Simulation summary

Neutral antisite Ti on the Ta sublattice in hexagonal titanium tantalum aluminum carbide Ti₆TaAlC₄ [P6̄m2] (48-atom cell) was studied in DFT-r2SCAN, where its density of states within about 0.4 eV of the Fermi level equals 0.447 states/eV per atom.
Within DFT-r2SCAN, hexagonal tungsten telluride W₃Te₄ [P6₃/m] is found to have a density of states within about 0.4 eV of the Fermi level of 0.563 states/eV per atom.
Within DFT-HSE06, trigonal Mo-W-Al compound MoWAl₁₀ [P321] (2 + 2 superlattice) is found to have a density of states within about 0.4 eV of the Fermi level of 0.148 states/eV per atom, a shear modulus (Hill average) of 109.7 GPa, a Young's modulus (Hill average) of 258.7 GPa, a Poisson's ratio (Hill average) of 0.179, a longitudinal speed of sound in a polycrystal of 7.479 km/s and a transverse speed of sound in a polycrystal of 4.676 km/s.
Within OFR2, a neutral Si interstitial in tetragonal magnesium iridium silicide Mg₂IrSi₂ [P4/mbm] (40-atom cell) is found to have a density of states within about 0.4 eV of the Fermi level of 0.185 states/eV per atom.
rhombohedral gold indium tin antimonide Au₄In₃Sn₃Sb₂ [R3m] (-0.5% biaxial strain in the (0001) plane) was studied in optB88-vdW, where its density of states within about 0.4 eV of the Fermi level equals 0.431 states/eV per atom.
Within r2SCAN+rVV10, rhombohedral ruthenium cobalt nickel silicide RuCoNi₂Si₈ [R3̄m] (-3% uniaxial strain along [1-100]) is found to have a density of states within about 0.4 eV of the Fermi level of 0.245 states/eV per atom.
Within optPBE-vdW, monoclinic chromium tantalum niobium carbide Cr₂TaNbC₄ [P2/m] is found to have a density of states within about 0.4 eV of the Fermi level of 0.557 states/eV per atom, a spin polarisation near the Fermi level of 34.47 % and a largest spin moment on one atom of 1.895 μB.
Within DFT (LDA), monoclinic manganese chromium aluminum boride MnCr₃Al₂B₄ [Cm] is found to have a density of states within about 0.4 eV of the Fermi level of 0.428 states/eV per atom.